Computed values

LaMg5Ge2 in No. 71 by r2SCAN meta-GGA => electrons per atom (filled shells, La 5d) 2.5, band centre from the Fermi level (filled shells, La 5d) -2.06 eV, electrons per atom (filled shells, La 4f) 0.2, band centre from the Fermi level (filled shells, La 4f) -1.47 eV, electrons per atom (filled shells, Ge 4s) 1.7, band centre from the Fermi level (filled shells, Ge 4s) -8.87 eV